Calculated properties

We ran r2SCAN + SOC on hole carriers in CdSnF₆ (#148) and found that its thermopower S with 1e+18 carriers/cm³ at 300 K is 832 uV/K, its thermopower S with 1e+19 carriers/cm³ at 300 K is 634 uV/K, its thermopower S with 1e+20 carriers/cm³ at 300 K is 436 uV/K and its thermopower S with 1e+21 carriers/cm³ at 300 K is 239 uV/K.
When RuIrCuSi (F-43m) is calculated with DFT-r2SCAN, the bare conduction-electron plasma energy Ep is 6.00 eV, the ħω of the lowest plasmon is 20.49 eV, the solar absorptance αs (opaque) is 39 %, the daylight transmission at 10 nm thickness is 32 % and the average imaginary part of the interband relative permittivity (800–2500 nm) is 29.
When platinum manganese (110) (P4/mmm) grown on lanthanum niobate (010) (C2/c) is calculated with r2SCAN+rVV10, the minimum distance across the interface d_min is 2.01 Å and the interface dipole barrier is 0.992 eV.
We ran DFT-r2SCAN on Au₈Zn₃In₂ (#65) and found that its Au 5d orbital occupancy per atom is 9.7, its DOS-weighted average of E − EF over occupied Au 5d states is -4.85 eV, its Zn 3d orbital occupancy per atom is 10, its DOS-weighted average of E − EF over occupied Zn 3d states is -7.86 eV, its In 5s orbital occupancy per atom is 1.4 and its DOS-weighted average of E − EF over occupied In 5s states is -5.65 eV.
When Cu₃Zn₂ (#12) is calculated with DFT-r2SCAN, the distance between the nearest copper and zinc atoms is 2.53 Å.
We ran GW (G0W0@r2SCAN) on trirutile-type Li₂TiF₆ (+0.8% biaxial strain in the (100) plane) and found that its computed band gap Eg is 8.77 eV.
When La₈PdAs₃Te₄ (#166) is calculated with r2SCAN+rVV10, the Pd magnetic moment is 0.04 μ_B.
When Ba₂MgAg₂ (#127) is calculated with r2SCAN+SOC, the average DOS within approximately ±0.4 eV of the Fermi level is 0.684 states/eV per atom.
We ran HSE06 + SOC on hole carriers in BaSnS₂ (#14) and found that its thermopower S with 1e+18 carriers/cm³ at 900 K is 657 uV/K, its thermopower S with 1e+19 carriers/cm³ at 900 K is 459 uV/K, its thermopower S with 1e+20 carriers/cm³ at 900 K is 269 uV/K and its thermopower S with 1e+21 carriers/cm³ at 900 K is 107 uV/K.
When LaTaRu2 (P4/mmm) is calculated with DFT-r2SCAN, the wavelength of the dip in R(λ) is 490 nm and the reflectance R(λ_dip) is 49 %.
When CaZnAsF (#129) is calculated with DFT-r2SCAN, the electron DOS effective mass is 0.38 m0, the electron effective density of states (Nc) at 300 K is 5.8e+18 cm^-3, the spacing of the two lowest CBs is 0.35 eV, the hole eff. mass is 0.46 m0, the hole density-of-states effective mass is 4.8 m0 and the hole effective density of states (Nv) at 300 K is 2.6e+20 cm^-3.
When ordered InSbSe₀.₅S₀.₅ (#6) is calculated with OFR2, the computed band gap Eg is 0.97 eV.
We ran r2SCAN+rVV10 on Ca2MgAs2 (Cmc21) (at 600 K) and found that its κL ∥ a (within one 100 nm grain) is 1.7 W/(m K), its intragranular κ_lat along the b axis (grain size 100 nm) is 1.0 W/(m K) and its lattice contribution to the thermal conductivity along c within one grain of size 100 nm is 1.3 W/(m K).
When ScMn₂B₄ (#71) is calculated with DFT-r2SCAN, the resistivity × MFP, worst axis is 55.3 ×10⁻¹⁶ Ω m².
When Bi3O4I (P4/mmm) is calculated with r2SCAN+D4, the static k value is 39.5.
We ran r2SCAN+rVV10 on C14H16N2O8Zn (P-1) and found that its elastic stiffness C45 is -7.5 GPa, its elastic stiffness C46 is 1.3 GPa and its elastic stiffness C56 is -0.3 GPa.
We ran DFT-r2SCAN on TmCuB5O10 (Ibam) (at 300 K) and found that its median vg of heat-carrying phonons along the direction of lowest κ is 2.3 km s⁻¹ and its median τph (heat carriers, lowest-κ direction) is 7.1 ps.
When MgIn2VO6 (P1) (at 300 K) is calculated with r2SCAN+U, the 50% thermal conductivity accumulation frequency at 100 nm grain size is 80 cm^-1 and the 90% thermal conductivity accumulation frequency at 100 nm grain size is 163 cm^-1.
We ran r2SCAN+U+rVV10 on BaMnCl₆ (#15) and found that its computed minimum vertical gap between the valence and conduction bands is 1.17 eV.
We ran DFT-r2SCAN on K₂InPu₃O₁₂ (#5) and found that its electron band mass is 4.70 m0.
We ran PBEsol+U on La2Cr2O3Se2 (I4/mmm) (on the lattice of La2Cr2O3S2) and found that its net magnetization is 0.89 μB per atom.
We ran DFT-r2SCAN on TiMoPt₂ (#123) and found that its Vzz(Ti) is 1.66 ×10²¹ V/m², its (Vxx − Vyy)/Vzz at the Ti site is 0.00, its absolute value of eQV_zz/h at the titanium nucleus is 9.91 MHz, its highest zero-field quadrupole resonance frequency of the Ti nuclei is 2.12 MHz and its (Vxx − Vyy)/Vzz at the Mo site is 0.00.
When NbCrFe (#38) is calculated with DFT-r2SCAN, the distance between nearest iron atoms is 2.38 Å, the distance between nearest chromium atoms is 2.40 Å, the distance between the nearest chromium and iron atoms is 2.43 Å and the distance between the nearest niobium and iron atoms is 2.82 Å.
When Ni₂CoTe₄ (#74) is calculated with DFT-r2SCAN, the ΔHf is -0.21 eV per atom.